calcium monoaluminate-II, holmium-for-calcium substitution, 4e Wyckoff site, (x, y, z) = (0.47, 0.24, 0.15)
functional: r2SCAN with HSE06 band edges
remark: further charges may be stable; 4f levels left out
transition level above valence band (+1/0): 5.80 eV
transition level below conduction band (+1/0): 0.46 eV